DFT results

compound & space group & theory & unit cell volume [Å³] & number of formula units Z & volume per atom [Å³] \\
\hline
Co1 Ge1 N2 & P6$_{3}$/mmc, No. 194 & DFT-HSE06 & 80.65 & 2 & 10.08 \\